Sr2GaTcO6 in Fm-3m was studied in r2SCAN, where its field gradient Vzz (Sr) equals 0.00 ×10²¹ V/m², its field gradient Vzz (Ga) equals 0.00 ×10²¹ V/m², its field gradient Vzz (Tc) equals 0.00 ×10²¹ V/m², its field gradient Vzz (O) equals 6.62 ×10²¹ V/m², its field gradient's asymmetry (O) equals 0.00 and its quadrupole coupling size (O) equals 4.10 MHz. Within r2SCAN, RbAm(NH2)3 in C2/c is found to have a states at the Fermi level per eV per atom of its element (Am 6d) of 0.053, a states at the Fermi level per eV per atom of its element (Am 5f) of 0.58, a states at the Fermi level per eV per atom of its element (N 2p) of 0.029 and a states at the Fermi level per eV per atom of its element (H 1s) of 0.007. LaSb3Te6 in P21/m was studied in r2SCAN+rVV10, where its mean Bader basin volume (La) equals 23.2 Å³, its mean Bader basin volume (Sb) equals 26.6 Å³ and its mean Bader basin volume (Te) equals 40.1 Å³. Within perturbation theory (r2SCAN), Ca2Bi2Se5 in P-3m1 is found to have an electronic permittivity, as AMSET was given it of 9.1. Within r2SCAN, MnPd7Sb2Te2 in I4/mmm is found to have a states at the Fermi level of 0.38 per eV per atom. LiBaBi in P4/nmm was studied in r2SCAN (remark: doubtful), where its electron effective mass equals 0.58 m_e. Within r2SCAN+rVV10, La6GeAs5 in C2/m is found to have a states at the Fermi level of 0.60 per eV per atom. the PbTi3O7(0 1 1) surface in P21/m was studied in r2SCAN, where its surface energy equals 0.70 J/m2. Within r2SCAN, CaTiN2 in P4/nmm (using the CaHfN2 cell parameters) (remark: doubtful: two programs disagree under PBEsol) is found to have a mean electronic relative permittivity of 7.273 and a long-wavelength refractive index (mean over directions) of 2.697. Ta2MnOs in P4/mmm was studied in SOGGA, where its magnetic moment equals 0.06 μB/atom. Y3Mg3CuAuAl in P-6 was studied in r2SCAN, where its quadrupole coupling size (Al) equals 4.39 MHz and its highest NQR line (Al) equals 1.32 MHz. Within HSE06 + spin-orbit coupling, BaSi2P2 in P42mc is found to have a undoped conductivity over relaxation time (a, 900 K) of 0.0021 ×10¹⁸ per Ω m s and a undoped conductivity over relaxation time (c, 900 K) of 0.0015 ×10¹⁸ per Ω m s.